When orthorhombic PtNiCo4W2 in Cmmm, no. 65 is calculated with RPA@r²SCAN, the energy relative to the composition-weighted average of WCo2Pt and WCo2Ni in their P4/mmm forms is -7.352 meV per atom.